{"compound": "monoclinic K₆Si₂O₇", "space_group": "P2₁/c", "system": "F_O, 4e position (0.01, 0.21, 0.43), grown under conditions most conducive to this defect", "method": "r²SCAN with HSE06 band edges", "defect formation energy at mid-gap [eV]": 0.29}
{"compound": "monoclinic CaGeSiO₅", "space_group": "C2/c", "system": "V_O, 8f site at (0.19, 0.43, 0.91), most favorable growth conditions for the defect", "method": "r²SCAN with HSE06 band edges", "defect formation energy at mid-gap [eV]": 1.39}